Computed values

Q: What does r²SCAN give for IrSn2 (space group Cmce)?
A: The Fermi-level DOS including spin-orbit effects is 0.29 per eV per atom.

Task: estimate the r²SCAN result for Ta2CoB2 (space group P4/mbm).
Answer: Fermi-level DOS including spin-orbit effects 0.30 per eV per atom and cohesive energy Ec including the spin-orbit interaction 7.11 eV per atom

Task: estimate the r²SCAN+rVV10 result for TlAuSe (space group Imma).
Answer: Fermi-level DOS including spin-orbit effects 0.04 per eV per atom

Task: estimate the r²SCAN result for TaRuPtCu (space group F-43m).
Answer: Fermi-level DOS including spin-orbit effects 0.13 per eV per atom and cohesive energy Ec including the spin-orbit interaction 6.05 eV per atom

Task: estimate the r²SCAN result for Sr3CaIr2O9 (space group P21/c).
Answer: Fermi-level DOS including spin-orbit effects 0.21 per eV per atom

Task: estimate the r²SCAN result for UPt3 (space group P63/mmc).
Answer: Fermi-level DOS including spin-orbit effects 0.88 per eV per atom

Q: What does r²SCAN give for Hf5CoAs3 (space group Pnma)?
A: The Fermi-level DOS including spin-orbit effects is 0.38 per eV per atom.

Q: What does r²SCAN give for CuTiTaS4 (space group Imma)?
A: The Fermi-level DOS including spin-orbit effects is 0.46 per eV per atom and the cohesive energy Ec including the spin-orbit interaction is 5.14 eV per atom.

Q: What does r²SCAN give for TbAgSn (space group P63mc)?
A: The Fermi-level DOS including spin-orbit effects is 0.12 per eV per atom.

Task: estimate the r²SCAN result for TiNb2Ir3 (space group Cmmm).
Answer: Fermi-level DOS including spin-orbit effects 0.83 per eV per atom and cohesive energy Ec including the spin-orbit interaction 6.77 eV per atom

Task: estimate the r²SCAN+rVV10 result for Sr4Pd3Bi8 (space group P-4m2).
Answer: Fermi-level DOS including spin-orbit effects 0.57 per eV per atom

Q: What does r²SCAN give for Ac2Fe3CoSi4 (space group P-4m2)?
A: The Fermi-level DOS including spin-orbit effects is 0.52 per eV per atom.

Task: estimate the r²SCAN result for V4GaSnC2 (space group P-6m2).
Answer: Fermi-level DOS including spin-orbit effects 0.59 per eV per atom

Task: estimate the r²SCAN result for LaRuPtGe2 (space group P4/nmm).
Answer: Fermi-level DOS including spin-orbit effects 0.42 per eV per atom

Q: What does r²SCAN give for NbW6Mo (space group P4/mmm)?
A: The Fermi-level DOS including spin-orbit effects is 0.35 per eV per atom.

Task: estimate the r²SCAN result for MnNiIr2 (space group P4/mmm).
Answer: Fermi-level DOS including spin-orbit effects 0.74 per eV per atom and cohesive energy Ec including the spin-orbit interaction 5.36 eV per atom